First-principles data

Sc3In2Al3N8 (P2/m), neutral N interstitial, 32-atom cell by r2SCAN meta-GGA => total spin moment ms of the cell 1 μ_B, largest atomic spin magnetic moment 0.219 μ_B
α-NdB₃O₆, lanthanum dopant on a neodymium site (La_Nd), 1 in every 4 substituted by PBEsol+SOC (remark: doubtful) => total spin moment ms of the cell 8.867 μ_B, largest atomic spin magnetic moment 2.781 μ_B, largest orbital moment magnitude on any atom 1.810 μ_B
Mg2RuFeO6 (R3), neutral Mg vacancy (site 1 of 2), 40-atom cell by r2SCAN meta-GGA (remark: doubtful: the moment doesn't fit the electron count, so bands are partly filled on this k-mesh) => total spin moment ms of the cell 15.54 μ_B, largest atomic spin magnetic moment 3.818 μ_B
Al₄Ga₃InN₈ (No. 1), neutral interstitial indium (Inᵢ), 32 atoms per supercell by r2SCAN meta-GGA => total spin moment ms of the cell 1 μ_B, largest atomic spin magnetic moment 0.125 μ_B
eldfellite (FeNaS₂O₈), neutral sulfur vacancy (V_S), 36 atoms per supercell by DFT (PBEsol) (remark: not the ground state) => total spin moment ms of the cell 15 μ_B, largest atomic spin magnetic moment 3.887 μ_B
InMg₂SbN₄ (No. 31), silver dopant on a magnesium site (Ag_Mg), 1 in every 16 substituted by r2SCAN+rVV10 => total spin moment ms of the cell 1 μ_B, largest atomic spin magnetic moment 0.259 μ_B
FeLiCsS₂ (No. 67), bromine dopant on a sulfur site (Br_S), 1 in every 12 substituted by DFT-LDA => total spin moment ms of the cell 23 μ_B, largest atomic spin magnetic moment 3.195 μ_B
SnHfS₂Se₂ (No. 164), bismuth dopant on a tin site (Bi_Sn), 1 in every 4 substituted by r2SCAN+rVV10 (remark: doubtful) => total spin moment ms of the cell 0.256 μ_B, largest atomic spin magnetic moment 0.026 μ_B
AlInLi₂Se₄ (No. 121), germanium dopant on an indium site (Ge_In), 1 in every 4 substituted by r2SCAN meta-GGA (remark: doubtful) => total spin moment ms of the cell 0.111 μ_B, largest atomic spin magnetic moment 0.021 μ_B
chalcopyrite AlCuSe₂ (No. 122), platinum dopant on a copper site (Pt_Cu), 1 in every 8 substituted by mBJ => total spin moment ms of the cell 1 μ_B, largest atomic spin magnetic moment 0.479 μ_B
PdIn (Pm-3m), Fe substituting for Pd, 1 in 16 by MS-B86bl (remark: doubtful) => total spin moment ms of the cell 2.067 μ_B
CuI, neutral I vacancy in a sheet, 36-atom cell by DFT (PBEsol) (remark: doubtful: the moment doesn't fit the electron count, so bands are partly filled on this k-mesh) => total spin moment ms of the cell 0.543 μ_B, largest atomic spin magnetic moment 0.046 μ_B
Mo₂ZnMgN₄ (No. 164), neutral nitrogen vacancy (V_N) (next to 3 Mg and 3 Mo), 32 atoms per supercell by r2SCAN meta-GGA => total spin moment ms of the cell 1 μ_B, largest atomic spin magnetic moment 0.261 μ_B
CdO (Pm-3n), neutral Cd vacancy, 24-atom cell by TASK => total spin moment ms of the cell 2 μ_B, largest atomic spin magnetic moment 0.289 μ_B
MnCrIn₂O₆ (No. 1), neutral oxygen vacancy (V_O) (site 1 of 6), 30 atoms per supercell by optB88-vdW => total spin moment ms of the cell 21 μ_B, largest atomic spin magnetic moment 4.072 μ_B
ReRb₂FCl₅ (No. 107), sulfur dopant on a chlorine site (S_Cl) (site 1 of 2), 1 in every 20 substituted by r2SCAN meta-GGA => total spin moment ms of the cell 9 μ_B, largest atomic spin magnetic moment 1.615 μ_B
Hf2TiV2Se10 (P-3m1), neutral V-on-Hf antisite, 45-atom cell by HISS => total spin moment ms of the cell 10.03 μ_B, largest atomic spin magnetic moment 1.929 μ_B
Ni2VPO7 (Cm), neutral Ni vacancy, 33-atom cell by r2SCAN meta-GGA => total spin moment ms of the cell 8 μ_B, largest atomic spin magnetic moment 1.687 μ_B
MgRb₃H₅ (No. 140), antimony dopant on a magnesium site (Sb_Mg), 1 in every 4 substituted by mTASK => total spin moment ms of the cell 1.01 μ_B, largest atomic spin magnetic moment 0.286 μ_B
Ga₄CaO₇ (No. 15), zinc dopant on a gallium site (Zn_Ga) (site 2 of 2), 1 in every 8 substituted by r2SCAN+rVV10 => total spin moment ms of the cell 1 μ_B, largest atomic spin magnetic moment 0.266 μ_B
anatase (TiO<sub>2</sub>), K on the Ti site, 1 in 10 by DFT (PBEsol) => total spin moment ms of the cell 2.905 μ_B, largest atomic spin magnetic moment 0.623 μ_B
BiNa₂KBr₆ (No. 146), zinc dopant on a sodium site (Zn_Na) (site 2 of 2), 1 in every 6 substituted by r2SCAN+D4 => total spin moment ms of the cell 1 μ_B, largest atomic spin magnetic moment 0.371 μ_B
AlFeCrHf (No. 216), neutral aluminum antisite on the hafnium site (Al_Hf), 32 atoms per supercell by DFT (PBEsol) => total spin moment ms of the cell 23.05 μ_B, largest atomic spin magnetic moment 2.519 μ_B
Ga₃InTe₃Se (No. 156), bismuth dopant on a selenium site (Bi_Se), 1 in every 4 substituted by r2SCAN+D3(BJ) (remark: doubtful: the moment doesn't fit the electron count, so bands are partly filled on this k-mesh) => total spin moment ms of the cell 0.562 μ_B, largest atomic spin magnetic moment 0.051 μ_B
SiSe₂ (No. 14), rhenium dopant on a silicon site (Re_Si) (site 2 of 2), 1 in every 8 substituted by r2SCAN+D3(BJ) => total spin moment ms of the cell 1 μ_B, largest atomic spin magnetic moment 0.569 μ_B
In7P3As4 (R3), Ge substituting for As (site 2 of 2), 1 in 8 by HSE06 hybrid DFT (remark: doubtful) => total spin moment ms of the cell 0.250 μ_B, largest atomic spin magnetic moment 0.047 μ_B
ADP (H₆PNO₄) (No. 122), silicon dopant on a nitrogen site (Si_N), 1 in every 4 substituted by r2SCAN meta-GGA => total spin moment ms of the cell 1 μ_B, largest atomic spin magnetic moment 0.217 μ_B
BiTeO3I (P21/c), neutral Te-on-I antisite, 24-atom cell by r2SCAN+D4 => total spin moment ms of the cell 1 μ_B, largest atomic spin magnetic moment 0.469 μ_B
A-type Y₂O₃ (No. 164), niobium dopant on an yttrium site (Nb_Y), 1 in every 18 substituted by DFT-LDA => total spin moment ms of the cell 2 μ_B, largest atomic spin magnetic moment 1.408 μ_B
TiCaGe₂O₇ (No. 5), nitrogen dopant on an oxygen site (N_O) (site 2 of 4), 1 in every 21 substituted by r2SCAN+D3(BJ)-ATM => total spin moment ms of the cell 1 μ_B, largest atomic spin magnetic moment 0.659 μ_B
CsB3H3 (Fm-3m), neutral Cs interstitial, 28-atom cell by r2SCAN+D3(BJ) (remark: doubtful) => total spin moment ms of the cell 0.333 μ_B, largest atomic spin magnetic moment 0.019 μ_B
TiZrBa₂O₆ (No. 225), indium dopant on a titanium site (In_Ti), 1 in every 4 substituted by DFT-LDA (remark: doubtful) => total spin moment ms of the cell 0.032 μ_B, largest atomic spin magnetic moment 0.002 μ_B